DFT results

Calculations on TlAlO2 (space group Fd-3m) with r²SCAN shifted to the HSE06 gap yield a refractive index at long wavelengths of 2.13, an electronic permittivity of 4.55, a refractive index at 589 nm of 2.23, a Abbe number of 15, an onset of direct absorption at 1 per μm of 3.71 eV and a theoretical onset above band gap of 0.27 eV.